DFT results

According to r2SCAN, CuGdSb₂ (#129) has a cell volume (Z = 2) of 185.6 Å³.